DFT results

## tetragonal Al2 Fe1 Ir2 Ni1 Ti2 (P4̄m2)
r²SCAN results
volume: 13.4 Å³/atom

## cubic La3 Pd6 Zn2 (Im3̄m)
r²SCAN results
volume: 20.5 Å³/atom

## Na2PdBr2Cl2 (Cmce)
r²SCAN+rVV10 results
volume: 24.7 Å³/atom

## tetragonal Co1 Ge2 Ta1 (P4/nmm)
HSE06 results
volume: 14.4 Å³/atom

## TaNbW6 (P4/mmm), +1% biaxial strain in the (001) plane
PET-MAD-S 1.6 (machine-learned potential) results
volume: 16.6 Å³/atom

## Rb3ErY2S6 (C2/m)
r²SCAN+rVV10 results
volume: 26.8 Å³/atom

## triclinic Al₃H₄C₂(PO₄)₃ (P1̄)
HSE06 results
volume: 13.6 Å³/atom

## orthorhombic Ge1 Mg2 Ni1 Si1 Zn1 (Pmm2)
r²SCAN results
volume: 16.1 Å³/atom

## trigonal I1 Ni1 O6 Rb1 (P312)
LDA+U results
volume: 14.7 Å³/atom

## Li2GdIO6 (R-3)
r²SCAN results
volume: 11.8 Å³/atom

## CaPdAlSi2 (I-4m2)
LAK results
volume: 17.8 Å³/atom

## tetragonal Au1 Fe1 Si2 (P4/mmm)
r²SCAN results
volume: 14.2 Å³/atom